DFT results

Formula; Symmetry; Case; Functional; Remark; Result
HfCoGa2; No. 63; biaxial ε_∥ = -1%, (100) plane; PBEsol+DMFT; -; "maximum PM-phase persistent d-shell moment 0.123 Bohr magnetons; largest instantaneous d-shell magnetic moment 1.394 Bohr magnetons; QP mass enhancement 1.207"
NiZnGa; P42/mmc; temperature: 1600; PET-MAD, by classical dynamics at 300 K; -; linear expansion coefficient α at 300 K from uMLIP molecular dynamics 12.4 10⁻⁶/K
PbB2Se4; No. 97; substitutional Bi on the Se site (BiSe), 1 of 16 replaced; LDA; doubtful: the moment doesn't fit the electron count, so bands are partly filled on this k-mesh; "total spin moment per cell 0.773 Bohr magnetons; highest spin moment of any atom 0.191 Bohr magnetons"
Zr6TiBi2; P-62m; -; HSE; -; "C33 111.4 GPa; C44 68.70 GPa; Poisson's ratio (Hill) 0.297"